compound, space group, case, method, result
Cs2S, Pnma, valence-band holes, r2SCAN with spin–orbit coupling, Seebeck coefficient α for a doping density of 1e+18/cm³ at 300 K 666 μV K⁻¹; Seebeck coefficient α for a doping density of 1e+19/cm³ at 300 K 468 μV K⁻¹; Seebeck coefficient α for a doping density of 1e+20/cm³ at 300 K 277 μV K⁻¹; Seebeck coefficient α for a doping density of 1e+21/cm³ at 300 K 117 μV K⁻¹
Ga2Ir2CoTi2Mg, P-4m2, -, r2SCAN, formation enthalpy -0.65 eV per atom